Calculated properties

At the PET-OMat-S (machine-learned potential) level, TaNbMoP3 in P3m1 shows a volume of 15.5 Å³/atom.
According to DD-r2SCANH with spin-orbit coupling, Ba2SrIn2O6 in I4/mmm has a computed band gap of 3.16 eV.